DFT results

melt-quenched amorphous Si0.58Mg0.42OxNy (N/(N+O) = 0.26) by r²SCAN+rVV10 (remark: a learned potential made the glass; this method failed its lab check; its conductivities tend to be low) → Allen-Feldman thermal conductivity at 100 K 0.495 W m⁻¹ K⁻¹, Allen-Feldman thermal conductivity at 150 K 0.737 W m⁻¹ K⁻¹, Allen-Feldman thermal conductivity at 200 K 0.906 W m⁻¹ K⁻¹, Allen-Feldman thermal conductivity at 250 K 1.03 W m⁻¹ K⁻¹, Allen-Feldman thermal conductivity at 400 K 1.23 W m⁻¹ K⁻¹, Allen-Feldman thermal conductivity at 500 K 1.29 W m⁻¹ K⁻¹